Simulation summary

Ag2HfF6 (C2/c)
functional: r2SCAN meta-GGA
energy above hull: 0.0 meV/atom
cohesive energy: 4.74 eV/atom
density: 7.21 g/cm³
formation energy with spin-orbit coupling: -2.809 eV/atom

CuPdNi (I4mm, No. 107)
functional: r2SCAN meta-GGA
energy above hull: 110 meV/atom
cohesive energy: 4.19 eV/atom
density: 10.18 g/cm³